First-principles data

Within DFT (r2SCAN), the Y-Au-Zn compound YAu₂Zn₃ [C2/m] is found to have a 4d-projected local density of states at the Fermi level per eV per yttrium atom of 0.76, a 5d-projected local density of states at the Fermi level per eV per gold atom of 0.060 and a 3d-projected local density of states at the Fermi level per eV per zinc atom of 0.006.
Within DFT (r2SCAN), the strontium nickel iridium antimonide Sr₂NiIr₃Sb₄ [P4̄m2] is found to have a 4d-projected local density of states at the Fermi level per eV per strontium atom of 0.37, a 3d-projected local density of states at the Fermi level per eV per nickel atom of 0.83, a 5d-projected local density of states at the Fermi level per eV per iridium atom of 0.60, a 5s-projected local density of states at the Fermi level per eV per antimony atom of 0.030 and a 5p-projected local density of states at the Fermi level per eV per antimony atom of 0.36.